{"compound": "Mg1 Ru5 Ta4", "space_group": "P4/mmm", "method": "r2SCAN", "electrons per atom (filled shells, Ta 5d)": 3.8, "band centre from the Fermi level (filled shells, Ta 5d) [eV]": -3.78, "electrons per atom (filled shells, Ru 4d)": 7.4, "band centre from the Fermi level (filled shells, Ru 4d) [eV]": -3.43}
{"compound": "Bi2 Mn1 Sc3 Zr3", "space_group": "P6̄2m", "method": "r2SCAN", "electrons per atom (filled shells, Sc 3d)": 1.8, "band centre from the Fermi level (filled shells, Sc 3d) [eV]": -1.38, "electrons per atom (filled shells, Zr 4d)": 3.2, "band centre from the Fermi level (filled shells, Zr 4d) [eV]": -1.53, "electrons per atom (filled shells, Mn 3d)": 5.6, "band centre from the Fermi level (filled shells, Mn 3d) [eV]": -2.57}